r2SCAN+U gives CrGeSbO<sub>6</sub> [P4<sub>2</sub>nm] (at 600 K) a κ<sub>L</sub>,a of 13 W m-1 K-1, a κ<sub>ph</sub> ∥ b of 13 W m-1 K-1 and a κ<sub>lat</sub> (c axis) of 17 W m-1 K-1.
r2SCAN+rVV10 gives Cd<sub>4</sub>CsAs<sub>3</sub> [P4/mmm] (at 300 K) a lattice thermal conductivity κ<sub>L</sub> of 1.1 W m-1 K-1, a lattice thermal conductivity κ<sub>l</sub> in the absence of isotopic disorder of 1.1 W m-1 K-1, a κ<sub>L</sub> at 100 nm grain size of 0.88 W m-1 K-1, a phonon thermal diffusivity of 0.75 mm²/s, a ρc_v of 1.48 MJ/(m³ K) and a heat-capacity-weighted relative anharmonic linewidth (% of phonon frequency) of 5.0.
r²SCAN gives CaAs2O6 [P63/mcm] (at 600 K) a lattice thermal conductivity κ<sub>L</sub> of 8.6 W m-1 K-1, a lattice thermal conductivity κ<sub>l</sub> in the absence of isotopic disorder of 8.6 W m-1 K-1, a κ<sub>L</sub> at 100 nm grain size of 6.4 W m-1 K-1, a phonon thermal diffusivity of 2.7 mm²/s, a ρc_v of 3.22 MJ/(m³ K) and a heat-capacity-weighted relative anharmonic linewidth (% of phonon frequency) of 1.9.
r²SCAN gives Au<sub>2</sub>Sr<sub>5</sub>O<sub>8</sub> [I4/mmm] (at 300 K) a lattice thermal conductivity κ<sub>L</sub> of 4.6 W m-1 K-1, a lattice thermal conductivity κ<sub>l</sub> in the absence of isotopic disorder of 4.7 W m-1 K-1, a κ<sub>L</sub> at 100 nm grain size of 3.4 W m-1 K-1, a phonon thermal diffusivity of 2.0 mm²/s, a ρc_v of 2.34 MJ/(m³ K) and a heat-capacity-weighted relative anharmonic linewidth (% of phonon frequency) of 2.6.